At the PET-OMat-S (machine-learned potential) level, Fe3O4 (I41md) (remark: doubtful) shows a unit-cell volume (28 atoms) of 319.9 Å³.
At the MACE-MPA-0+D3(BJ) (machine-learned potential) level, zincblende HfC shows a volume of the conventional unit cell (8 atoms) of 125.4 Å³ and a volume per atom of 15.67 Å³.
At the r2SCAN0 level, monoclinic Al₉Si₂O₁₆(BO₃) (Cm, monoclinic) shows a conventional cell volume (62 atoms) of 642.3 Å³.
According to hybrid DFT (HSE06), orthorhombic Ag₂SiTe₃ (Cmc2₁, orthorhombic) has a unit cell volume (Z = 4) of 734.2 Å³.